Compound & Symmetry & System & observed & Theory & Remark & Result \\
\hline
calcium zirconium oxide (Ca$_{2}$ZrO$_{4}$) & Pbam, #55 & Pm substitutional on Ca (PmCa), at the allowed chemical potentials that minimize its formation energy & - & r²SCAN with HSE06 band edges & further charges may be stable & formation energy with Fermi level at valence band top (charge +1) -4.34 eV; formation energy with Fermi level at valence band top (charge -1) 6.05 eV \\
magnesium cobalt manganese oxide (MgCo$_{2}$Mn$_{2}$O$_{8}$) & Imm2, #44 & - & - & r²SCAN+U & - & energy above hull 31 meV/atom; density 4.77 g/cm³ \\
barium strontium calcium oxide (BaSr$_{3}$CaO$_{5}$) & Cm, #8 & - & - & DFT (r2SCAN) & doubtful & hole mass (harmonic mean over directions) 1.812 m_e \\
thallium indium protactinium telluride (Tl$_{2}$InPaTe$_{4}$) & P2/m, #10 & - & - & r²SCAN+rVV10 & - & states at the Fermi level 0.35 per eV per atom \\
ML ZrNCl in contact with Os(10$\bar{1}$0) & - & - & - & r²SCAN+rVV10 with HSE06 band edges & this method failed a lab check: a barrier's change between two contacts, against spectra & electron barrier 0.106 eV; hole barrier 2.78 eV \\
intermetallic SrMg$_{3}$Cu & P2$_{1}$/m, #11 & - & - & DFT (r2SCAN) & - & interband ε2 (0.5 eV) 116; interband ε2 (0.75 eV) 60; interband ε2 (1 eV) 39; interband ε2 (1.25 eV) 26; interband ε2 (1.5 eV) 20; interband ε2 (2 eV) 12 \\
silver copper sulfide (Ag$_{2}$CuS$_{2}$) & Immm, #71 & - & - & DFT (r2SCAN) & - & mean Bader basin volume (Ag) 20.1 Å³; mean Bader basin volume (Cu) 15.8 Å³; mean Bader basin volume (S) 21.8 Å³ \\
intermetallic Ta$_{3}$Tl & P4/mmm, #123 & - & - & DFT (r2SCAN) & - & lattice constant a 3.450 Å; lattice constant c 6.367 Å; density 16.38 g/cm³; mean distance to the nearest neighbour 2.878 Å; shortest distance from Tl to its first shell of neighbours 2.989 Å; longest distance from Tl to its first shell of neighbours 3.450 Å \\
intermetallic Sc$_{12}$IrIn$_{3}$ & P4/mmm, #123 & - & - & DFT (r2SCAN) & - & mean Bader basin volume (Sc) 16.1 Å³; mean Bader basin volume (Ir) 37.7 Å³; mean Bader basin volume (In) 40.5 Å³ \\
intermetallic CrRu$_{2}$Ir & P4/mmm, #123 & - & - & DFT (r2SCAN) & - & volume 13.7 Å³/atom \\
WPdPt & Imm2 & - & - & DFT (r2SCAN) & - & bulk modulus 289 GPa \\
yttrium bismuth oxide (YBiO$_{4}$) & P2/c, #13 & free holes & - & r²SCAN+SOC & The undoped crystal's own electrons and holes change the coefficient by 10 μV/K or more up to 10¹⁸ per cm³ at 900 K, and the second set's often at heavier doping and lower temperature too. Those values hang on the gap, and on giving electrons and holes the same relaxation time. r2SCAN usually makes a gap too narrow. HSE06 gives these bands a gap of 2.20 eV & Seebeck coefficient at 300 K (doping 1e+18 per cm³) 660 μV/K; Seebeck coefficient at 300 K (doping 1e+19 per cm³) 462 μV/K; Seebeck coefficient at 300 K (doping 1e+20 per cm³) 268 μV/K; Seebeck coefficient at 300 K (doping 1e+21 per cm³) 100 μV/K \\
intermetallic HfCoAuZn & I$\bar{4}$m2, #119 & elements: metals & - & DFT (r2SCAN) & - & energy of the cheapest swap of two unlike atoms -0.01 eV \\
CsIn(HPO4)2 & P-1 & - & - & DFT (r2SCAN) & - & electron mass (at 19° from the normal to the ac plane) 0.47 m_e; electron mass (at 18° from [1−1−1]) 0.51 m_e; electron mass (at 13° from a) 0.60 m_e \\
lanthanum gallium garnet & Ia$\bar{3}$d, #230 & - & - & HSE06+D3 & - & electronic permittivity 3.77; lowest optical vibration at Γ 86 cm⁻¹; highest vibration at Γ, with the longitudinal shift 728 cm⁻¹ \\
hexagonal rubidium zinc fluoride & P6$_{3}$/mmc, #194 & - & - & DFT (r2SCAN) & - & electron Frohlich coupling 3.66; electron polaron binding 164 meV; electron polaron mass 1.1 m_e; mean longitudinal polar phonon 43 meV \\
potassium barium niobium phosphide (K$_{5}$BaNbP$_{4}$) & Cc, #9 & - & - & r²SCAN+rVV10 & - & nearest neighbours (Nb–P) 2.40 Å; nearest neighbours (Ba–P) 3.23 Å; nearest neighbours (K–P) 3.24 Å \\
intermetallic Li$_{6}$CdIn & Amm2, #38 & - & - & DFT (r2SCAN) & - & absorption of a small sphere in water (400 to 700 nm) 24 μm²/μm³; absorption of a small sphere in water (700 to 1350 nm) 4.2 μm²/μm³ \\
Ba2H3At & P-3m1 & - & - & r²SCAN shifted to the HSE06 gap & - & refractive index at long wavelengths 2.10; electronic permittivity 4.39; refractive index at 589 nm 2.20; birefringence at long wavelengths 0.013; birefringence at 589 nm 0.032; Abbe number 14 \\
SnSb3 & R-3m & (10-11) surface, 12.3 Å film & - & r²SCAN+SOC & doubtful & density of states within about 0.2 eV of the Fermi level 0.339 states/eV per atom \\
half-Heusler BiRhZr & - & free holes & - & r²SCAN+SOC & The undoped crystal's own electrons and holes change the coefficient by 10 μV/K or more up to 10¹⁸ per cm³ at 900 K, and the second set's often at heavier doping and lower temperature too. Those values hang on the gap, and on giving electrons and holes the same relaxation time. HSE06 gives these bands a gap of 1.25 eV & highest power factor over relaxation time (with a coefficient of at least 100 microvolt per K, 600 K) 29 ×10¹⁰ W/(m K² s) \\
hexagonal lanthanum oxide & P$\bar{3}$m1, #164 & Zr substitutional on La (ZrLa) & - & hybrid DFT (HSE06) & - & transition level above valence band (+1/-1) 4.78 eV; transition level below conduction band (+1/-1) 0.52 eV \\
non-crystalline ZrO$_{2}$ & - & Au interstitial (Au$_{i}$) & - & hybrid DFT (HSE06) & this method missed its lab check; a learned potential made the glass & standard deviation over sites of the vertical level above valence band (charge +3 to +2) 0.42 eV; standard deviation over sites of the vertical level above valence band (charge +2 to +3) 0.26 eV; standard deviation over sites of the vertical level above valence band (charge +2 to +1) 0.39 eV; standard deviation over sites of the vertical level above valence band (charge +1 to +2) 0.16 eV; standard deviation over sites of the vertical level above valence band (charge 0 to +1) 0.22 eV; standard deviation over sites of the vertical level above valence band (charge 0 to -1) 0.16 eV \\
C2H6N4NaO4P & C2/c & - & - & r²SCAN+rVV10 & - & mean Bader basin volume (Na) 8.0 Å³; mean Bader basin volume (C) 4.2 Å³; mean Bader basin volume (P) 3.2 Å³; mean Bader basin volume (O) 17.2 Å³; mean Bader basin volume (N) 15.7 Å³; mean Bader basin volume (H) 3.1 Å³ \\
rubidium manganese selenide (RbMnSe$_{2}$) & I$\bar{4}$m2, #119 & - & - & r²SCAN+rVV10 & - & resistivity times mean free path along worst axis 110 ×10⁻¹⁶ Ω m²; spin polarisation of current 100 % \\
Mg3Zn9Al2 & Immm & - & - & DFT (r2SCAN) & - & colour CIELAB (L*) 90; colour CIELAB (a*) -2; colour CIELAB (b*) -2; colour CIELAB (C*) 3 \\
Pm-3m TiTc(100) on I4/mmm Sr3Ti2O7(001) & - & - & - & r²SCAN+rVV10 & this method failed a lab check: work of separation & work of separation 1.36 J/m² \\
tellurium dioxide & C2/c, #15 & H interstitial (H$_{i}$) & - & r²SCAN+rVV10 with HSE06 band edges & - & emission width at 300 K (hole capture at charge 0) 0.70 eV \\
intermetallic Sc$_{2}$ZnGa$_{3}$ & Fmmm, #69 & - & - & DFT (r2SCAN) & - & interband ε2 (0.5 eV) 25; interband ε2 (0.75 eV) 25; interband ε2 (1 eV) 21; interband ε2 (1.25 eV) 20; interband ε2 (1.5 eV) 18; interband ε2 (2 eV) 21 \\
hafnium iron cobalt silicide (HfFeCoSi$_{2}$) & I$\bar{4}$m2, #119 & - & - & DFT (r2SCAN) & - & plasma frequency 4.16 eV; rms Fermi velocity 4.29 ×10⁵ m/s; resistivity times mean free path 13.7 ×10⁻¹⁶ Ω m²; lowest plasma frequency 3.63 eV; highest plasma frequency 5.05 eV; resistivity times mean free path along best axis 10.3 ×10⁻¹⁶ Ω m² \\
intermetallic Sr$_{2}$AuIn$_{2}$ & Amm2, #38 & - & - & DFT (r2SCAN) & - & resistivity times mean free path along worst axis 37.0 ×10⁻¹⁶ Ω m² \\
antifluorite beryllium carbide & - & - & refractive index = 2.635 & r²SCAN shifted to the HSE06 gap & - & refractive index at long wavelengths 2.51; electronic permittivity 6.29; refractive index at 589 nm 2.57; onset of direct absorption at 1 per μm 5.14 eV; calculated onset above band gap 3.23 eV; onset of direct absorption at 10 per μm 5.30 eV \\